Task: estimate the r²SCAN + SOC result for RhSi3P3 in P1.
Answer: r2SCAN gap with the coupling 0.90 eV

Task: estimate the r²SCAN + SOC result for SiH3I in No. 14.
Answer: r2SCAN gap with the coupling 4.26 eV

Task: estimate the r²SCAN + SOC result for β-KrF2 in P42/mnm.
Answer: r2SCAN gap with the coupling 3.28 eV

Task: estimate the r²SCAN + SOC result for Sb3O2F5 in No. 13.
Answer: r2SCAN gap with the coupling 4.10 eV